Simulation summary

Bi2MnSr (I-4m2, #119)
functional: PW91
total magnetic moment per formula unit: 0.00 μB

Fe2Hf3Sc2 (C2/m, #12)
functional: r2SCAN
total magnetic moment per formula unit: 0.00 μB

Rh2Sn2U (I4/mmm, #139)
functional: PBEsol+SOC
remark: not the ground state
total magnetic moment per formula unit: 0.00 μB

H6INSi (Pmn2_1, #31)
functional: PBE+D3
total magnetic moment per formula unit: 0.00 μB

Hf11N12 (R-3m, #166)
functional: r2SCAN
total magnetic moment per formula unit: 0.00 μB

Zr4Zn2O (C2/m)
functional: r2SCAN
total magnetic moment per formula unit: 0.00 μB

half-Heusler MnPdSb
functional: PBEsol
total magnetic moment per formula unit: 4.05 μB

Cs4In5P8Ta (I222, #23)
functional: r²SCAN+rVV10
total magnetic moment per formula unit: 0.00 μB

Co3VY (P4/nmm, #129)
functional: r2SCAN
total magnetic moment per formula unit: 4.70 μB

BiS2SbTe (R-3m, #166)
functional: r²SCAN+rVV10
total magnetic moment per formula unit: 0.00 μB

IrMn2 (P-1, #2)
functional: r2SCAN
total magnetic moment per formula unit: 0.00 μB

Al5CrMn2 (I4/mmm, #139)
functional: PBEsol
remark: another spin order may be lower
total magnetic moment per formula unit: 5.95 μB

Fe2Lu (Fd-3m, #227)
functional: PBEsol
total magnetic moment per formula unit: 2.83 μB

Co4FeMn2W (P4/mmm, #123)
functional: r2SCAN
total magnetic moment per formula unit: 15.77 μB

Mn6Pd5Ni (Immm)
functional: r2SCAN
remark: not the ground state
total magnetic moment per formula unit: 27.69 μB

Ni8PSc2 (Amm2, #38)
functional: r2SCAN
total magnetic moment per formula unit: 1.16 μB

IrK2MnO6 (Fm-3m, #225)
functional: PBE
total magnetic moment per formula unit: 0.79 μB

Cs2F5Ni (P4/mmm, #123)
functional: rMS-RPBEl
total magnetic moment per formula unit: 0.00 μB

Cu3O12Ru4Sr (Im-3, #204)
functional: r2SCAN
total magnetic moment per formula unit: 5.0 μB

BiS2 (P21/c)
functional: r²SCAN+rVV10
total magnetic moment per formula unit: 0.00 μB

Ag3Mn3O4 (R-3m, #166)
functional: r2SCAN
remark: not the ground state
total magnetic moment per formula unit: 14.0 μB

PdSe2Tl2 (Pbam, #55)
functional: r2SCAN
total magnetic moment per formula unit: 0.00 μB

GaMn6Sn5Zr (P-6m2, #187)
functional: LDA
remark: other calculations of this phase find no net moment
total magnetic moment per formula unit: 12.85 μB

AuGdOSe (P4/nmm, #129)
functional: r²SCANh
remark: another spin order may be lower
total magnetic moment per formula unit: 7.0 μB

Ge2Bi5 (Imma)
functional: r²SCAN+rVV10
total magnetic moment per formula unit: 0.00 μB

Li5AuBi2 (R-3m)
functional: r²SCAN+rVV10
total magnetic moment per formula unit: 0.00 μB

Fe2PdRu (P4/mmm, #123)
functional: LDA
remark: not the ground state
total magnetic moment per formula unit: 4.70 μB

RbAu (Cmcm)
functional: r2SCAN
total magnetic moment per formula unit: 0.00 μB

Au2Ba2GeSi (P-6m2, #187)
functional: r2SCAN
total magnetic moment per formula unit: 0.00 μB

Ag2HfO5V (P-1, #2)
functional: r²SCAN+U
total magnetic moment per formula unit: 0.00 μB

Bi2Sc5Si2 (Cmce, #64)
functional: r²SCAN+rVV10
total magnetic moment per formula unit: 0.00 μB

FeW3 (Fm-3m, #225)
functional: PBEsol
remark: not the ground state
total magnetic moment per formula unit: 1.82 μB